1. Fe$_2$CoRh (space group #225): r2SCAN meta-GGA unit cell volume (Z = 4) 200.2 Å³
2. cubic antiperovskite Ca3GeO (space group Pm-3m): DFT (PBEsol) unit cell volume 102.3 Å³, number of formula units Z 1
3. Ni$_4$In$_6$BiSb (space group #38): SevenNet-0 (machine-learned potential) unit cell volume 469.7 Å³, number of formula units Z 2, volume per atom 19.57 Å³
4. Zr4ZnIn (space group C2/m): r2SCAN meta-GGA unit cell volume 257.1 Å³, number of formula units Z 2
5. HfTiS$_2$Se$_2$ (space group #164): rVV10 (remark: doubtful: it relaxed to a cell whose proportions differ from the given one's by over 8%) unit cell volume 135.3 Å³, number of atoms in the cell 6
6. Nd$_2$AgHg$_3$ (space group #69): r2SCAN meta-GGA unit cell volume 1183 Å³, number of formula units Z 8
7. Ba$_3$MnSe$_5$ (space group #176): r2SCAN+rVV10 unit cell volume (18 atoms) 506.5 Å³
8. C$_{22}$H$_{15}$ClN$_2$ (space group #2): r2SCAN+rVV10 unit cell volume (Z = 2) 802.4 Å³